Simulation summary

Pd2MgDy2 in P4/mbm, #127 by r2SCAN → unit cell volume (10 atoms) 219.8 Å³